LiEuOTe [P4/nmm] / r²SCAN (remark: the magnetic order is undecided) / magnetic moment 6.15 μB/formula unit
rhombohedral Ba3MoN3 [No. 148] / r²SCAN (remark: the magnetic order is undecided) / magnetic moment 0.3 μB/formula unit
calcite-type aluminium orthoborate / r²SCAN / magnetic moment 0.00 μB/formula unit
2H-tungsten(IV) selenide [No. 194] / optB86b-vdW / magnetic moment 0.00 μB/formula unit